DFT (r2SCAN) gives trigonal Br14Mn3Rb6 in P3 a Curie temperature of 13 K, a mean field temperature of 17 K, a Curie Weiss temperature of 14 K, a magnon bandwidth of 4.6 meV, a spin wave stiffness of 17 meV Å² and an exchange stiffness of 0.11 pJ/m.